Formula, Space group, Method, Remark, Net moment [μB/atom]
BaCO3, "P6_3mc, No. 186", r2SCAN meta-GGA, -, 0.0
BiAu3I6, "R3, No. 146", r2SCAN+rVV10, -, 0.0
CsLu3As2Se2, "R-3m, No. 166", r2SCAN meta-GGA, -, 0.0
SbOF, "P4_1, No. 76", r2SCAN+rVV10, -, 0.0
CaPbF6, "Fm-3m, No. 225", r2SCAN+rVV10, -, 0.0
BaThAsTe, "R3m, No. 160", r2SCAN+rVV10, -, 0.0
SrIrPtSnSi, "P4/nmm, No. 129", r2SCAN meta-GGA, -, 0.0
AgCr2S4, "R3m, No. 160", r2SCAN+rVV10, the magnetic order is undecided, 0.7
NaFe(AsO4)(OH), "Cc, No. 9", r2SCAN+U, -, 0.0
RbBa5Sn2Bi, "Amm2, No. 38", r2SCAN+rVV10, -, 0.0
PdTa2Se5, "Cmcm, No. 63", r2SCAN+rVV10, -, 0.0
KF, "Cmcm, No. 63", r2SCAN meta-GGA, -, 0.0
SmMg2Pt2Sb3, "P3m1, No. 156", r2SCAN meta-GGA, 4f moments left out, 0.0
Mo2O6·H2O, P21, r2SCAN+rVV10, -, 0.0
Gd2RhAs2, "P6_3/mmc, No. 194", r2SCAN meta-GGA, -, 0.0
Ba3Ni2As2H4, "I4/mmm, No. 139", r2SCAN meta-GGA, -, 0.0
CeB6, "Pm-3m, No. 221", DFT (PBE), -, 0.0
Li2IrIn, "F-43m, No. 216", DFT (PBE), -, 0.0
Ca3Lu(BO3)3, "Ama2, No. 40", r2SCAN meta-GGA, -, 0.0
defect chalcopyrite ZnGa2Se4, -, r2SCAN+rVV10, -, 0.0
KYSe2, "R-3m, No. 166", r2SCAN+rVV10, -, 0.0
Rb2AgVSe4, I-42m, r2SCAN+rVV10, -, 0.0
AcIrGaSn2, Cmcm, r2SCAN meta-GGA, -, 0.0
K2FeBeH6, "P-3m1, No. 164", r2SCAN meta-GGA, -, 0.0
SrO2, "Pa-3, No. 205", HSE06 hybrid DFT, -, 0.0
Li2HgI4, P-4m2, HSE06 hybrid DFT, -, 0.0
PbGeClF3, "P3m1, No. 156", r2SCAN+rVV10, -, 0.0
BaCdPb, "P6_3mc, No. 186", r2SCAN meta-GGA, -, 0.0
RbSiN2H, "Cmce, No. 64", r2SCAN+rVV10, -, 0.0
Li2PdGa, "F-43m, No. 216", r2SCAN+rVV10, -, 0.0
Tm2AlB6, Pbam, r2SCAN meta-GGA, 4f moments left out, 0.0
Pt3Au, R-3m, r2SCAN+rVV10, -, 0.0